r²SCAN run on orthorhombic ScAlGe (space group #63) finished: volume per atom = 18 Å^3/atom